Computed values

At the r2SCAN+rVV10 level, amorphous Si$_{85}$B$_{15}$ (at.%, ρ = 2.456 g/cm³) (remark: a learned potential made the glass) shows an isotropic pressure of 1.9 GPa.